Computed values

With DFT-HSE06, we obtain for Al1 Nb3 O9 (C2/c) a calculated band gap of 4.97 eV.

Calculations on ZnGa$_{2}$O$_{4}$(100)/hexagonal CuAlO$_{2}$(10$\bar{1}$0) with r2SCAN+rVV10 yield a shortest distance across of 1.89 Å and an interface dipole of 0.53 eV.

Calculations on In2 Pt15 Sn2 Th1 (P4/mmm) with Meep, on r2SCAN yield a contrast of the mask's dense lines of 96.2 % and a mask's difference in best focus between two pitches of 6.0 nm.

Calculations on Fe$_{3}$Al(110)/Hf$_{3}$Si$_{2}$(110) with r2SCAN+rVV10 yield a work of separation of 4.06 J/m², a shortest distance across of 2.18 Å and a contact potential of 0.38 eV.

With DFT-PBEsol, we obtain for the (100) surface of Sr2ZnPAs (Cmc21) (4.2 Å film) a surface ionization energy of 2.87 eV.

Calculations on C$_{22}$H$_{20}$CdN$_{6}$O$_{10}$ (P$\bar{1}$) with DFT-HSE06 yield a calculated least direct gap of 3.31 eV and a calculated band gap with spin-orbit coupling of 3.27 eV.

Calculations on Si$_{\mathrm{Hf}}$-Ca$_{\mathrm{Hf}}$ in monoclinic HfO$_{2}$ with DFT-r2SCAN (remark: the host may rearrange around Ca_Hf–Si_Hf(0)) yield a metastable transition level above valence band (0/-1) of 0.79 eV.

With DFT-r2SCAN, we obtain for Ba1 O12 Sr3 Zr4 (Pm) a lattice thermal conductivity in its best direction at 300 K by the Boltzmann equation in r2SCAN of 2.81 W/(m K).